First-principles data

monoclinic Sr$_{2}$CuAs$_{2}$ in C2/m by r²SCAN+rVV10 → average net Bader charge per Sr atom 1.39 e, average net Bader charge per Cu atom -0.14 e, average net Bader charge per As atom -1.32 e
tetragonal Ca$_{2}$Au$_{3}$Zn$_{4}$In in P-4m2 by DFT-r2SCAN → average net Bader charge per Ca atom 1.46 e, average net Bader charge per Au atom -1.18 e, average net Bader charge per Zn atom 0.13 e, average net Bader charge per In atom 0.12 e
K4LaY3Te8 in R-3m by r²SCAN+rVV10 → average net Bader charge per K atom 0.79 e, average net Bader charge per La atom 1.75 e, average net Bader charge per Y atom 1.89 e, average net Bader charge per Te atom -1.32 e
monoclinic PrAs$_{2}$ (praseodymium diarsenide) in P2$_{1}$/c by DFT-r2SCAN → average net Bader charge per Pr atom 1.66 e, average net Bader charge per As atom -0.83 e
orthorhombic Cu$_{2}$SiO$_{3}$ in Cmc2$_{1}$ by DFT-r2SCAN → average net Bader charge per Cu atom 0.64 e, average net Bader charge per Si atom 3.34 e, average net Bader charge per O atom -1.54 e
orthorhombic YSc$_{2}$Ni$_{4}$Ge$_{4}$ in Immm by DFT-r2SCAN → average net Bader charge per Y atom 1.68 e, average net Bader charge per Sc atom 1.58 e, average net Bader charge per Ni atom -0.40 e, average net Bader charge per Ge atom -0.80 e
AgCuAl2Te4 in I-42m by r²SCAN+rVV10 → average net Bader charge per Ag atom 0.11 e, average net Bader charge per Cu atom 0.22 e, average net Bader charge per Al atom 1.97 e, average net Bader charge per Te atom -1.07 e
orthorhombic Pd$_{3}$As$_{2}$ in Ibam by DFT-r2SCAN → average net Bader charge per Pd atom -0.09 e, average net Bader charge per As atom 0.13 e
rhombohedral Y$_{8}$Ga$_{3}$Te$_{4}$S in R-3m by r²SCAN+rVV10 → average net Bader charge per Y atom 1.67 e, average net Bader charge per Ga atom -2.01 e, average net Bader charge per Te atom -1.43 e, average net Bader charge per S atom -1.60 e
trigonal RbLiMn$_{2}$I$_{8}$ in P-3 by r²SCAN+U+rVV10 → average net Bader charge per Rb atom 0.87 e, average net Bader charge per Li atom 0.90 e, average net Bader charge per Mn atom 1.15 e, average net Bader charge per I atom -0.51 e
orthorhombic C$_{12}$H$_{8}$Cl$_{2}$CoN$_{4}$ in Fdd2 by r²SCAN+rVV10 → average net Bader charge per Co atom 1.27 e, average net Bader charge per C atom 0.36 e, average net Bader charge per N atom -1.30 e, average net Bader charge per H atom 0.12 e, average net Bader charge per Cl atom -0.67 e
tetragonal LaPd$_{7}$As$_{2}$ in I4/mmm by DFT-r2SCAN → average net Bader charge per La atom 1.50 e, average net Bader charge per Pd atom -0.25 e, average net Bader charge per As atom 0.11 e
trigonal Sr$_{3}$NiIr$_{2}$O$_{9}$ in P-3m1 by r²SCAN+U → average net Bader charge per Sr atom 1.65 e, average net Bader charge per Ni atom 1.43 e, average net Bader charge per Ir atom 2.05 e, average net Bader charge per O atom -1.16 e
tetragonal CdZnS$_{2}$ in I-42d by DFT-r2SCAN → average net Bader charge per Cd atom 0.93 e, average net Bader charge per Zn atom 0.97 e, average net Bader charge per S atom -0.95 e
orthorhombic V$_{8}$Ga in Fmmm by DFT-r2SCAN → average net Bader charge per V atom 0.13 e, average net Bader charge per Ga atom -1.01 e
orthorhombic VFeNiRh in Pmmm by DFT-r2SCAN → average net Bader charge per V atom 1.11 e, average net Bader charge per Fe atom 0.22 e, average net Bader charge per Ni atom -0.40 e, average net Bader charge per Rh atom -0.92 e